Computed values

We ran DFT-r2SCAN on Hg₂Mg₃S₃Te₂ (#119) and found that its volume of the conventional unit cell is 553.3 Å³ and its number of atoms in the cell is 20.
We ran r2SCAN+rVV10 on HfNiS₃ (#163) and found that its volume of the conventional unit cell is 373.0 Å³ and its number of formula units Z is 4.
We ran DFT-PBE on Si₄TiZr (#22) and found that its volume of the conventional unit cell is 371.7 Å³, its number of formula units Z is 4 and its volume per atom is 15.49 Å³.
We ran DFT-PBEsol on high-temperature clinoenstatite (MgSiO3) (C2/c) and found that its volume of the conventional unit cell is 432.9 Å³ and its number of atoms in the cell is 40.
When BiTe (#225) is calculated with r2SCAN+rVV10, the volume of the conventional unit cell (Z = 4) is 266.0 Å³.
When IrRhTi₂ (#65) is calculated with DFT-r2SCAN, the volume of the conventional unit cell is 118.3 Å³, the number of atoms in the cell is 8 and the volume per atom is 14.79 Å³.
When PtS₂ (#164) is calculated with HSE06+D3, the volume of the conventional unit cell (3 atoms) is 51.15 Å³ and the volume per atom is 17.05 Å³.
When CoF₆Sb (#2) is calculated with r2SCAN+U+rVV10, the volume of the conventional unit cell is 848.6 Å³ and the number of atoms in the cell is 64.
When Ru2IrO6 (P-3m1) is calculated with DFT-r2SCAN, the volume of the conventional unit cell is 84.93 Å³ and the number of formula units Z is 1.
We ran DFT-HSE06 on AsBi₄Ga₄In (#160) and found that its volume of the conventional unit cell (hexagonal axes) is 941.4 Å³, its number of atoms in the cell is 30 and its volume per atom is 31.38 Å³.
When CsCl-type LaMg is calculated with PET-OMat-S (machine-learned potential), the volume of the conventional unit cell is 62.52 Å³, the number of formula units Z is 1 and the volume per atom is 31.26 Å³.
When CaMo₆S₈ (#148) is calculated with DFT-r2SCAN, the volume of the conventional unit cell (hexagonal axes, Z = 3) is 841.5 Å³.
We ran SevenNet-0 (machine-learned potential) on FNa₂Te₂Y (#65) and found that its volume of the conventional unit cell is 351.8 Å³ and its number of atoms in the cell is 12.
We ran rigid-ion Morse (force field) on ZrTiO4 (Cmmm) and found that its volume of the conventional unit cell is 139.4 Å³ and its number of atoms in the cell is 12.
When Cu₂MgSiTe₄ (#121) is calculated with DFT-r2SCAN, the volume of the conventional unit cell (Z = 2) is 444.6 Å³.
When LaRbSe₄Si (#11) is calculated with r2SCAN+rVV10, the volume of the conventional unit cell (14 atoms) is 415.0 Å³ and the volume per atom is 29.64 Å³.